NaMgZnF<sub>6</sub> in P4<sub>2</sub>nm, No. 102
functional: r2SCAN
volume: 11.9 Å³/atom

K<sub>2</sub>AgSnBr<sub>6</sub> in I4/m, No. 87
functional: r2SCAN+rVV10
electrons per atom (filled shells, K 3p): 6.0
band centre from the Fermi level (filled shells, K 3p): -13.99 eV
electrons per atom (filled shells, Ag 4d): 9.8
band centre from the Fermi level (filled shells, Ag 4d): -3.62 eV
electrons per atom (filled shells, Sn 5s): 1.6
band centre from the Fermi level (filled shells, Sn 5s): -6.42 eV

HfZr<sub>2</sub>N in Immm, No. 71
functional: TM
remark: doubtful: it includes the strain energy of another functional's geometry
formation energy: -1.00 eV/atom

V<sub>4</sub>Au<sub>2</sub>CN in P-3m1, No. 164
functional: PBEsol+DMFT
largest lasting moment of a d shell in the paramagnet: 0.195 μB
largest instantaneous moment of a d shell: 1.853 μB
mass enhancement of the quasiparticles: 1.277

film of Zr(10-11) (P6<sub>3</sub>/mmc) on ScNiSb(100) (F-43m)
functional: r2SCAN+rVV10
remark: this method failed a lab check: work of separation
work of separation: 2.83 J/m²

NaPtF6 in R-3
functional: r2SCAN
net magnetic moment: 0.12 μB/atom

TiPtGe(110) (F-43m)/Ag<sub>3</sub>PO<sub>4</sub>(110) (P-43n) stack
functional: r2SCAN+rVV10 with HSE06 band edges
valence offset (film less substrate): 1.18 eV
conduction offset (film less substrate): 0.92 eV

Y<sub>6</sub>Ir<sub>2</sub>Ga in Immm, No. 71
functional: r2SCAN
volume: 25.6 Å³/atom